Simulation summary

[r2SCAN+rVV10] In2Se3 (Cmc21): density ρ = 5.69 g/cm^3, formation energy ΔE_cp relative to the most competing phases = -27 meV atom⁻¹, cohesive energy (E_coh) = 3.36 eV/atom [observed: In2Se3 (phase not stated): density = 5.67 g/cm³ (300 K), cohesive energy = 3.05 eV per atom (heats of formation)]
[r2SCAN with HSE06 band edges] crystalline Os on amorphous Al2O3 with 4.5 O/nm² between them (remark: a learned potential made the glass; doubtful): Φ_Bp = 3.048 eV
[r2SCAN] cubic AlMnPdRu (F-43m): modulus of rigidity (G) = 83.6 GPa, elastic modulus (E) = 218 GPa, lateral contraction ratio ν = 0.30, density ρ = 8.67 g/cm^3, bulk modulus B = 185 GPa, A_U = 0.85
[r2SCAN] monoclinic CoFe3Ga (Cm): calculated electronic band gap = 0.00 eV
[r2SCAN] tetragonal NbTiZn2 (P4/mmm), -1% [100] uniaxial strain (remark: without LO-TO splitting): top zone-centre optical mode = 296 cm⁻¹
[r2SCAN] tetragonal Ba4MgSr (P4/mmm): zz component of the Mg electric-field-gradient tensor in its principal axis system = 0.33 ×10²¹ V/m², Mg-site field-gradient asymmetry parameter = 0.00, Mg quadrupolar coupling magnitude = 1.59 MHz, highest NQR transition frequency for Mg = 0.478 MHz
[Boltzmann equation in r2SCAN, with Zn's mass set to 24.3] monoclinic Mg2Te3Zn (Cc), temperature: 300, mass of: Zn, mass: 24.3: orientation-averaged phonon thermal conductivity at room temperature from the Boltzmann transport equation using r²SCAN and a modified mass for one element = 12.46 W/(m·K), maximum directional κ_L at room temperature from the r2SCAN phonon Boltzmann transport equation with one element's mass modified = 13.42 W/(m·K), r2SCAN BTE phonon thermal conductivity κ_ph in the direction of poorest heat conduction at room temperature, with one element assigned a different mass = 11.45 W/(m·K), lattice thermal conductivity anisotropy κ_max/κ_min at room temperature with one element's mass changed (BTE, r2SCAN) = 1.17, mean phonon thermal conductivity of the isotopically pure crystal at room temperature from the Boltzmann transport equation in r2SCAN, with the mass of one element altered = 13.02 W/(m·K), average frequency-normalised phonon broadening at room temperature from Boltzmann transport in r2SCAN with a modified mass for one element = 0.83 %
[r2SCAN] PdAuO2 (C2/m): ρλ product along the least favorable axis = 390 ×10⁻¹⁶ Ω m²
[r2SCAN with HSE06 band edges] tetragonal CuGaMg2Se4 (I-42m), aluminum substituting for magnesium (remark: further charges may be stable): no. of unpaired electrons for defect charge +1 = 0.00, no. of unpaired electrons for defect charge 0 = 1
[r2SCAN] orthorhombic FeLaSi2 (Cmcm) (remark: without LO-TO splitting): top zone-centre optical mode = 382 cm⁻¹
[r2SCAN+U + spin-orbit coupling] rhombohedral MgNiO3 (R-3): intrinsic Seebeck coefficient at 900 K = 65 uV/K
[HSE06] glassy GeO2, chlorine at an interstitial site (remark: this method failed its lab check; a learned potential made the glass): std. dev. of the +1/0 charge transition level (above VBM, over sites) = 0.52 eV, std. dev. of the 0/-1 charge transition level (above VBM, over sites) = 0.34 eV, std. dev. of the +1/-1 charge transition level (above VBM, over sites) = 0.38 eV